First-principles data

Formula  Space group  System  Functional  Remark  Result
YSi3N5  P212121  mobile holes (h⁺)  HSE06 with spin–orbit coupling  -  maximum S²σ/τ at 300 K 10 ×10¹⁰ W/(m K² s); maximum S²σ/τ at 600 K 13 ×10¹⁰ W/(m K² s)
HfNb(PO4)3  R3c  holes  HSE06 with spin–orbit coupling  The holes are so heavy that they may hop rather than move in bands, which the calculation assumes  maximum S²σ/τ at 300 K 8.9 ×10¹⁰ W/(m K² s); maximum S²σ/τ at 600 K 10 ×10¹⁰ W/(m K² s); maximum S²σ/τ at 900 K 11 ×10¹⁰ W/(m K² s)
Cs2SnSe3  C2/m  electron carriers  HSE06 with spin–orbit coupling  -  maximum S²σ/τ at 300 K 5.5 ×10¹⁰ W/(m K² s); maximum S²σ/τ at 600 K 13 ×10¹⁰ W/(m K² s); maximum S²σ/τ at 900 K 18 ×10¹⁰ W/(m K² s)
ScIrSi  Pnma  electron carriers  HSE06 with spin–orbit coupling  -  maximum S²σ/τ at 300 K 5.0 ×10¹⁰ W/(m K² s); maximum S²σ/τ at 600 K 12 ×10¹⁰ W/(m K² s); maximum S²σ/τ at 900 K 16 ×10¹⁰ W/(m K² s)
MgGaAlSe4  I-4  mobile holes (h⁺)  HSE06 with spin–orbit coupling  -  maximum S²σ/τ at 300 K 11 ×10¹⁰ W/(m K² s); maximum S²σ/τ at 600 K 29 ×10¹⁰ W/(m K² s); maximum S²σ/τ at 900 K 41 ×10¹⁰ W/(m K² s)
Cu2ZnSiTeSe3  Cm  mobile holes (h⁺)  HSE06 with spin–orbit coupling  -  peak thermoelectric power factor per relaxation time at 300 K for a thermopower magnitude of 100 μV/K or more 5.2 ×10¹⁰ W/(m K² s)
InGeS3  C2/m  mobile holes (h⁺)  HSE06 with spin–orbit coupling  -  maximum S²σ/τ at 300 K 12 ×10¹⁰ W/(m K² s); maximum S²σ/τ at 600 K 20 ×10¹⁰ W/(m K² s); maximum S²σ/τ at 900 K 24 ×10¹⁰ W/(m K² s)
NiAs-type MgTe  P63/mmc  holes  r²SCAN with spin–orbit coupling  The undoped crystal's own electrons and holes change the coefficient by 10 μV/K or more up to 10¹⁸ per cm³ at 900 K, and the second set's often at heavier doping and lower temperature too. Those values hang on the gap, and on giving electrons and holes the same relaxation time. r2SCAN usually makes a gap too narrow. HSE06 gives these bands a gap of 1.24 eV  maximum S²σ/τ at 300 K 6.3 ×10¹⁰ W/(m K² s); maximum S²σ/τ at 600 K 19 ×10¹⁰ W/(m K² s); maximum S²σ/τ at 900 K 36 ×10¹⁰ W/(m K² s)
half-Heusler YPdSb  -  mobile holes (h⁺)  HSE06 with spin–orbit coupling  -  peak thermoelectric power factor per relaxation time at 600 K for a thermopower magnitude of 100 μV/K or more 11 ×10¹⁰ W/(m K² s); peak thermoelectric power factor per relaxation time at 900 K for a thermopower magnitude of 100 μV/K or more 24 ×10¹⁰ W/(m K² s)
Cu2P7  C2/m  mobile holes (h⁺)  r²SCAN with spin–orbit coupling  The undoped crystal's own electrons and holes change the coefficient by 10 μV/K or more up to 10¹⁸ per cm³ at 900 K, and the second set's often at heavier doping and lower temperature too. Those values hang on the gap, and on giving electrons and holes the same relaxation time. r2SCAN usually makes a gap too narrow  peak thermoelectric power factor per relaxation time at 300 K for a thermopower magnitude of 100 μV/K or more 3.1 ×10¹⁰ W/(m K² s); peak thermoelectric power factor per relaxation time at 600 K for a thermopower magnitude of 100 μV/K or more 11 ×10¹⁰ W/(m K² s)
Cd2OTe  I-42d  mobile holes (h⁺)  r²SCAN with spin–orbit coupling  The undoped crystal's own electrons and holes change the coefficient by 10 μV/K or more up to 10²⁰ per cm³ at 300 K, up to 10²⁰ at 600 K and up to 10²¹ at 900 K, and the second set's often at heavier doping and lower temperature too. Those values, of which some even have their sign reversed, hang on the gap, and on giving electrons and holes the same relaxation time. r2SCAN usually makes a gap too narrow. HSE06 gives these bands a gap of 0.41 eV  maximum S²σ/τ at 300 K 20 ×10¹⁰ W/(m K² s); maximum S²σ/τ at 600 K 34 ×10¹⁰ W/(m K² s); maximum S²σ/τ at 900 K 37 ×10¹⁰ W/(m K² s)
chalcopyrite ZnGeP2  I-42d  electrons  r²SCAN with spin–orbit coupling  -  peak thermoelectric power factor per relaxation time at 300 K for a thermopower magnitude of 100 μV/K or more 13 ×10¹⁰ W/(m K² s)
AgCuIn2Te4  I-42m  electron carriers  HSE06 with spin–orbit coupling  -  peak thermoelectric power factor per relaxation time at 300 K for a thermopower magnitude of 100 μV/K or more 1.2 ×10¹⁰ W/(m K² s); peak thermoelectric power factor per relaxation time at 600 K for a thermopower magnitude of 100 μV/K or more 12 ×10¹⁰ W/(m K² s)
ScSe2  C2/m  mobile holes (h⁺)  r²SCAN with spin–orbit coupling  The undoped crystal's own electrons and holes change the coefficient by 10 μV/K or more up to 10¹⁸ per cm³ at 900 K, and the second set's often at heavier doping and lower temperature too. Those values hang on the gap, and on giving electrons and holes the same relaxation time. r2SCAN usually makes a gap too narrow. HSE06 gives these bands a gap of 1.90 eV  peak thermoelectric power factor per relaxation time at 300 K for a thermopower magnitude of 100 μV/K or more 15 ×10¹⁰ W/(m K² s)
indium(I) sulfide  P31m  mobile holes (h⁺)  r²SCAN with spin–orbit coupling  The undoped crystal's own electrons and holes change the coefficient by 10 μV/K or more up to 10²⁰ per cm³ at 300 K, up to 10²⁰ at 600 K and up to 10²¹ at 900 K, and the second set's often at heavier doping and lower temperature too. Those values hang on the overlap, and on giving electrons and holes the same relaxation time. r2SCAN can close a real gap. HSE06 gives these bands no gap  maximum S²σ/τ at 300 K 12 ×10¹⁰ W/(m K² s); maximum S²σ/τ at 600 K 32 ×10¹⁰ W/(m K² s); maximum S²σ/τ at 900 K 53 ×10¹⁰ W/(m K² s)
Ag2In2Te3Se  C2  mobile holes (h⁺)  HSE06 with spin–orbit coupling  -  maximum S²σ/τ at 300 K 5.4 ×10¹⁰ W/(m K² s); maximum S²σ/τ at 600 K 16 ×10¹⁰ W/(m K² s); maximum S²σ/τ at 900 K 30 ×10¹⁰ W/(m K² s)
Zn4B6O12Te  I-43m  mobile holes (h⁺)  HSE06 with spin–orbit coupling  The holes are so heavy that they may hop rather than move in bands, which the calculation assumes  maximum S²σ/τ at 300 K 17 ×10¹⁰ W/(m K² s); maximum S²σ/τ at 600 K 16 ×10¹⁰ W/(m K² s); maximum S²σ/τ at 900 K 13 ×10¹⁰ W/(m K² s)
Ba2SrHf2O7  I4/mmm  electron carriers  HSE06 with spin–orbit coupling  -  maximum S²σ/τ at 300 K 10 ×10¹⁰ W/(m K² s); maximum S²σ/τ at 600 K 24 ×10¹⁰ W/(m K² s); maximum S²σ/τ at 900 K 38 ×10¹⁰ W/(m K² s)
Zn3BeTe4  P-43m  electron carriers  r²SCAN with spin–orbit coupling  -  maximum S²σ/τ at 300 K 14 ×10¹⁰ W/(m K² s); maximum S²σ/τ at 600 K 54 ×10¹⁰ W/(m K² s); maximum S²σ/τ at 900 K 110 ×10¹⁰ W/(m K² s)
InAlN2  Pna21  electrons  r²SCAN with spin–orbit coupling  -  maximum S²σ/τ at 300 K 1.9 ×10¹⁰ W/(m K² s); maximum S²σ/τ at 600 K 5.2 ×10¹⁰ W/(m K² s); maximum S²σ/τ at 900 K 9.3 ×10¹⁰ W/(m K² s)
chalcopyrite CuBS2  -  mobile holes (h⁺)  HSE06 with spin–orbit coupling  -  peak thermoelectric power factor per relaxation time at 300 K for a thermopower magnitude of 100 μV/K or more 16 ×10¹⁰ W/(m K² s)
Cu2CdSiS4  I-42m  mobile holes (h⁺)  r²SCAN with spin–orbit coupling  -  maximum S²σ/τ at 300 K 26 ×10¹⁰ W/(m K² s); maximum S²σ/τ at 600 K 64 ×10¹⁰ W/(m K² s); maximum S²σ/τ at 900 K 81 ×10¹⁰ W/(m K² s)
CuNbO3  P21/c  electrons  HSE06 with spin–orbit coupling  -  maximum S²σ/τ at 300 K 15 ×10¹⁰ W/(m K² s); maximum S²σ/τ at 600 K 43 ×10¹⁰ W/(m K² s); maximum S²σ/τ at 900 K 69 ×10¹⁰ W/(m K² s)
Ag2CdO4  I41/a  electrons  HSE06 with spin–orbit coupling  -  maximum S²σ/τ at 300 K 6.1 ×10¹⁰ W/(m K² s); maximum S²σ/τ at 600 K 16 ×10¹⁰ W/(m K² s); maximum S²σ/τ at 900 K 26 ×10¹⁰ W/(m K² s)